First-principles data

crystal & space group & method & remark & result \\
\hline
Ba2SrZr2O7 & Cc, No. 9 & r2SCAN meta-GGA & - & unit cell volume 752.2 Å³; number of atoms in the cell 48 \\
Sr2IrBiO6 & P-1, No. 2 & HSE06 hybrid DFT & not the ground state; doubtful & unit cell volume (Z = 1) 143.1 Å³; volume per atom 14.31 Å³ \\
LiBiZr2O6 & P4/mmm & r2SCAN meta-GGA & - & unit cell volume (10 atoms) 138.1 Å³ \\
MgMn2Pt9 & P4/mmm, No. 123 & HISS & doubtful & unit cell volume 180.3 Å³; number of atoms in the cell 12 \\
Mn2InB2 & Cmmm, No. 65 & HISS & - & unit cell volume 99.93 Å³; number of formula units Z 2 \\
Nb6CuAsP & P-6, No. 174 & r2SCAN meta-GGA & - & unit cell volume 148.4 Å³; number of atoms in the cell 9 \\
RbPbTlBr6 & P312 & HSE06 hybrid DFT & - & unit cell volume 373.8 Å³; number of formula units Z 1; volume per atom 41.53 Å³ \\
BeB2O3F2 & R3, No. 146 & DFT (PBE) & - & unit cell volume (hexagonal axes, 24 atoms) 206.4 Å³ \\
PtPdSn4 & P4/mmm, No. 123 & AM05 & - & unit cell volume (6 atoms) 133.7 Å³ \\
In6Se7 & P21/m & PET-OMat-S (machine-learned potential) & - & unit cell volume 707.3 Å³; number of formula units Z 2 \\
PtI2 & Im-3m & r²SCAN+rVV10 & - & unit cell volume 1304 Å³; number of atoms in the cell 36 \\
CoNi4Si10 & I4/mmm, No. 139 & PET-OMat-S (machine-learned potential) & - & unit cell volume (30 atoms) 394.6 Å³ \\